{"formula": "Co10NiPtAl4", "sg": "No. 44", "xc": "PBEsol", "conventional cell volume (Z = 2) [Å³]": 361.6}